Crystal, Symmetry, Case, Theory, Result, experimental value
Mg2RhPd9, "P4/mmm, tetragonal", -, r2SCAN, average QTAIM atomic volume of Mg 5.3 Å³; average QTAIM atomic volume of Rh 14.8 Å³; average QTAIM atomic volume of Pd 17.2 Å³, -
IrNb3(PO4)6, R3, -, r2SCAN, peak electromechanical coupling k² of the shear thickness mode 0.5 %; largest effective e31 of a substrate-clamped film 0.17 C m⁻²; energy harvesting figure of merit in the optimum orientation 0.29 GPa, -
In7SnGe7BO28, "P1, triclinic", -, r2SCAN, formation energy -1.84 eV per atom, -
C8H19AlCl2N2, P21, -, r2SCAN+rVV10, shortest H–C bond length 1.09 angstrom; shortest N–C bond length 1.45 angstrom; shortest N–Al bond length 1.80 angstrom; shortest Al–Cl bond length 2.15 angstrom, -
chalcopyrite copper aluminum disulfide, -, "under biaxial strain of +2% in the (110) plane, other dimensions fixed", HSE06, computed minimum direct band gap 2.986 eV; median optical excitation energy 7.735 eV, "unstrained CuAlS2 (chalcopyrite, I-42d): band gap 3.46 eV"
HoCoSn, "Pnma, orthorhombic", -, r2SCAN, ⟨μ_spin(Co)⟩ including induced moments 1.31 Bohr magnetons, -
Mg3IrO6, R-3, -, r2SCAN, largest local moment 1.18 Bohr magnetons; μ_0M_s 0.00 T; magnetic energy difference ΔE = E_other − EFM (lowest-energy other order) -60 meV per magnetic atom, -
ordered CdSe0.6Te0.4, "Imm2, orthorhombic", biaxially strained by -0.8% in the (010) plane, HSE06, unit-cell edge length a 4.429 angstrom; unit-cell parameter b 22.48 angstrom; lattice constant c 6.252 angstrom; calculated density 5.623 g/cm^3; mean nearest-neighbour (NN) spacing 2.690 angstrom; distance from cadmium to the closest atom in its first coordination shell 2.658 angstrom, -